Task: estimate the r²SCAN with HSE06 band edges result for a missing O atom (VO) in RbZn2BO3Cl2 (R32) (at the allowed chemical potentials that minimize its formation energy) (remark: further charges may be stable).
Answer: ΔEf(q = +2) with the Fermi energy at the VBM -2.39 eV, ΔEf(q = +1) with the Fermi energy at the VBM 0.19 eV and ΔEf(q = 0) with the Fermi energy at the VBM 2.09 eV

Task: estimate the r²SCAN with HSE06 band edges result for La on Zr's site in La4Zr3O12 (P1) (site 1a at 0.84 0.7 0.46, in the growth that favours it most) (remark: further charges may be stable).
Answer: ΔEf(q = +1) with the Fermi energy at the VBM -0.33 eV and ΔEf(q = -1) with the Fermi energy at the VBM 1.64 eV

Task: estimate the r²SCAN+rVV10 with HSE06 band edges result for Ti vacancy in Ba4TiSb4 (P42/nmc) (in the growth that favours it most) (remark: further charges may be stable).
Answer: ΔEf(q = +2) with the Fermi energy at the VBM 1.05 eV, ΔEf(q = +1) with the Fermi energy at the VBM 1.41 eV, ΔEf(q = 0) with the Fermi energy at the VBM 1.47 eV, ΔEf(q = -1) with the Fermi energy at the VBM 2.23 eV, ΔEf(q = -2) with the Fermi energy at the VBM 2.79 eV and ΔEf(q = -3) with the Fermi energy at the VBM 3.73 eV

Q: What does r²SCAN with HSE06 band edges give for interstitial Mg in post-perovskite MgGeO3 (Cmcm) (in the growth that favours it most)?
A: The ΔEf(q = +2) with the Fermi energy at the VBM is -0.38 eV and the ΔEf(q = 0) with the Fermi energy at the VBM is 7.30 eV.

Task: estimate the r²SCAN with HSE06 band edges result for a Nb-on-Hf substitution (NbHf) in calcium hafnium sulfide (Pnma) (at the allowed chemical potentials that minimize its formation energy) (remark: further charges may be stable).
Answer: ΔEf(q = +1) with the Fermi energy at the VBM -0.43 eV, ΔEf(q = 0) with the Fermi energy at the VBM 0.98 eV, ΔEf(q = -1) with the Fermi energy at the VBM 2.78 eV and ΔEf(q = -2) with the Fermi energy at the VBM 4.97 eV

Task: estimate the r²SCAN with HSE06 band edges result for Ag on the Ga site (AgGa) in chalcopyrite silver gallium diselenide (at the allowed chemical potentials that minimize its formation energy) (remark: further charges may be stable).
Answer: ΔEf(q = -1) with the Fermi energy at the VBM 1.57 eV and ΔEf(q = -2) with the Fermi energy at the VBM 2.62 eV

Q: What does r²SCAN with HSE06 band edges give for a F-on-O substitution (FO) in lanthanum zinc titanate (P21/c) (Wyck. 4e, frac. coords 0.34 0.22 0.04, defect's lowest-energy growth limit) (remark: further charges may be stable)?
A: The ΔEf(q = +1) with the Fermi energy at the VBM is -2.27 eV and the ΔEf(q = 0) with the Fermi energy at the VBM is 1.62 eV.

Q: What does r²SCAN with HSE06 band edges give for a missing O atom (VO) in NbInSr2O6 (P21/c) (Wyck. 4e, frac. coords 0.26 0.73 0.46, defect's lowest-energy growth limit)?
A: The ΔEf(q = +2) with the Fermi energy at the VBM is -4.56 eV, the ΔEf(q = +1) with the Fermi energy at the VBM is -1.38 eV, the ΔEf(q = 0) with the Fermi energy at the VBM is 1.81 eV, the ΔEf(q = -1) with the Fermi energy at the VBM is 6.31 eV and the ΔEf(q = -2) with the Fermi energy at the VBM is 11.55 eV.

Task: estimate the r²SCAN with HSE06 band edges result for a missing O atom (VO) in huntite-type neodymium gallium borate (Wyckoff position 18f (0.03, 0.22, 0.19), at the chemical potential limit most favorable to the defect).
Answer: ΔEf(q = +2) with the Fermi energy at the VBM -4.76 eV, ΔEf(q = +1) with the Fermi energy at the VBM -0.49 eV, ΔEf(q = 0) with the Fermi energy at the VBM 2.64 eV, ΔEf(q = -1) with the Fermi energy at the VBM 8.03 eV and ΔEf(q = -2) with the Fermi energy at the VBM 13.06 eV

Task: estimate the r²SCAN with HSE06 band edges result for Fe on Dy's site in DyBi2O4I (P4/mmm) (in the growth that favours it most).
Answer: ΔEf(q = 0) with the Fermi energy at the VBM 1.84 eV and ΔEf(q = -1) with the Fermi energy at the VBM 3.44 eV

Q: What does r²SCAN with HSE06 band edges give for a P-on-S substitution (PS) in Ni3Ta2S8 (Pbam) (4g site at (0.01, 0.85, 0), under growth conditions most favorable to the defect)?
A: The ΔEf(q = -1) with the Fermi energy at the VBM is 2.09 eV.

Task: estimate the r²SCAN with HSE06 band edges result for a Br-on-Se substitution (BrSe) in Rh2ZnSe4 (Fd-3m) (at the allowed chemical potentials that minimize its formation energy) (remark: further charges may be stable).
Answer: ΔEf(q = +1) with the Fermi energy at the VBM 0.07 eV and ΔEf(q = 0) with the Fermi energy at the VBM 1.39 eV

Q: What does r²SCAN+rVV10 with HSE06 band edges give for a missing As atom (VAs) in Cd2Ge2As3P (C2) (Wyckoff position 4c at (0.25, 0.26, 0.72), growth conditions giving the defect its lowest formation energy) (remark: further charges may be stable)?
A: The ΔEf(q = +1) with the Fermi energy at the VBM is 1.86 eV, the ΔEf(q = 0) with the Fermi energy at the VBM is 1.79 eV, the ΔEf(q = -1) with the Fermi energy at the VBM is 1.97 eV, the ΔEf(q = -2) with the Fermi energy at the VBM is 3.20 eV and the ΔEf(q = -3) with the Fermi energy at the VBM is 4.59 eV.

Q: What does r²SCAN with HSE06 band edges give for antisite bismuth on the aluminum sublattice in mullite-type Bi₂Al₄O₉ (site 4e, (x, y, z) = (0, 0, 0.26), μ limit with the lowest defect E_form) (remark: further charges may be stable)?
A: The ΔEf(q = 0) with the Fermi energy at the VBM is 2.99 eV, the ΔEf(q = -1) with the Fermi energy at the VBM is 6.34 eV and the ΔEf(q = -2) with the Fermi energy at the VBM is 10.21 eV.

Task: estimate the r²SCAN+rVV10 with HSE06 band edges result for a missing Ba atom (VBa) in In5Ba2P5 (Pnma) (Wyckoff position 4c at (0.04, 0.25, 0.63), growth conditions giving the defect its lowest formation energy) (remark: further charges may be stable).
Answer: ΔEf(q = -2) with the Fermi energy at the VBM 1.54 eV

Q: What does r²SCAN with HSE06 band edges give for a Ce-on-Zn substitution (CeZn) in WZnN2 (P63/mmc) (at the chemical potentials of the host's decomposition phases) (remark: further charges may be stable)?
A: The ΔEf(q = +2) with the Fermi energy at the VBM is 1.30 eV and the ΔEf(q = +1) with the Fermi energy at the VBM is 1.71 eV.

Q: What does r²SCAN with HSE06 band edges give for a Br-on-N substitution (BrN) in beta-silicon nitride (2c site (1/3, 2/3, 0.25), most favorable growth conditions for the defect) (remark: further charges may be stable)?
A: The ΔEf(q = +2) with the Fermi energy at the VBM is 1.17 eV, the ΔEf(q = +1) with the Fermi energy at the VBM is 3.56 eV and the ΔEf(q = 0) with the Fermi energy at the VBM is 6.70 eV.

Q: What does r²SCAN with HSE06 band edges give for a missing Ti atom (VTi) in bismuth pyrotitanate (C2/m) (at the allowed chemical potentials that minimize its formation energy) (remark: further charges may be stable)?
A: The ΔEf(q = +3) with the Fermi energy at the VBM is 2.20 eV, the ΔEf(q = +2) with the Fermi energy at the VBM is 2.80 eV, the ΔEf(q = +1) with the Fermi energy at the VBM is 3.49 eV, the ΔEf(q = 0) with the Fermi energy at the VBM is 4.16 eV, the ΔEf(q = -1) with the Fermi energy at the VBM is 5.46 eV and the ΔEf(q = -2) with the Fermi energy at the VBM is 6.91 eV.

Q: What does r²SCAN with HSE06 band edges give for Mg on Al's site in CuAlTeSe (Cc) (in the growth that favours it most)?
A: The ΔEf(q = 0) with the Fermi energy at the VBM is 1.20 eV and the ΔEf(q = -1) with the Fermi energy at the VBM is 1.27 eV.

Q: What does r²SCAN+rVV10 with HSE06 band edges give for a Mg-on-Er substitution (MgEr) in CdErCsTe3 (Cmcm) (at the allowed chemical potentials that minimize its formation energy) (remark: further charges may be stable)?
A: The ΔEf(q = +1) with the Fermi energy at the VBM is 0.92 eV, the ΔEf(q = 0) with the Fermi energy at the VBM is 0.67 eV and the ΔEf(q = -1) with the Fermi energy at the VBM is 1.03 eV.

Q: What does r²SCAN with HSE06 band edges give for a F-on-O substitution (FO) in Ti2ZrPb3O9 (Cm) (2a site (0.12, 0, 0.66), most favorable growth conditions for the defect) (remark: further charges may be stable)?
A: The ΔEf(q = +1) with the Fermi energy at the VBM is -1.83 eV.

Task: estimate the r²SCAN with HSE06 band edges result for interstitial O in CeHf3O8 (P-1) (in the growth that favours it most).
Answer: ΔEf(q = 0) with the Fermi energy at the VBM 2.27 eV, ΔEf(q = -1) with the Fermi energy at the VBM 4.85 eV and ΔEf(q = -2) with the Fermi energy at the VBM 6.53 eV

Task: estimate the r²SCAN with HSE06 band edges result for Li on Ca's site in Ca2GeSiN4 (I-4) (site 2a at 0 0 0, in equilibrium with the phases into which the crystal would decompose) (remark: further charges may be stable).
Answer: ΔEf(q = +1) with the Fermi energy at the VBM 2.04 eV, ΔEf(q = 0) with the Fermi energy at the VBM 2.00 eV and ΔEf(q = -1) with the Fermi energy at the VBM 2.56 eV

Q: What does r²SCAN with HSE06 band edges give for a C-on-P substitution (CP) in ZnBeSi2P4 (I-4) (at the allowed chemical potentials that minimize its formation energy)?
A: The ΔEf(q = 0) with the Fermi energy at the VBM is 2.52 eV and the ΔEf(q = -1) with the Fermi energy at the VBM is 2.59 eV.